First-principles data

CaMo2O4 (Fd-3m, #227) by r²SCAN+U -> thermal-conductivity-weighted median phonon mean free path Λ_50 at 300 K (Boltzmann transport, r2SCAN with Hubbard U) 61.2 nm, relative weight of four-phonon processes in the scattering of heat-conducting phonons at 300 K (r2SCAN+U Boltzmann transport) 12.7 %, enhancement of lattice thermal conductivity by isotopic purification at 300 K (r2SCAN+U) 3.2 %